Task: estimate the rVV10 result for SiC2O4 (C2/c, No. 15).
Answer: cell volume (Z = 4) 368.1 Å³ and volume per atom 13.15 Å³

Q: What does DFT-r2SCAN give for CoSrGe2 (Cmcm, No. 63)?
A: The cell volume is 315.4 Å³ and the number of atoms in the cell is 16.

Q: What does DFT-PBE give for CeBC3 (Cmmm)?
A: The cell volume is 211.0 Å³ and the number of atoms in the cell is 20.

Task: estimate the r2SCAN+rVV10 result for PdSiSe3 (C2/m, No. 12).
Answer: cell volume (Z = 4) 477.6 Å³